First-principles data

With DFT (r2SCAN), we obtain for Sr2ScPt4Ge3 (P-4m2) a reflectance at 450 nm of 42 %, a reflectance at 550 nm of 45 %, a reflectance at 633 nm of 44 % and a reflectance at 650 nm of 44 %.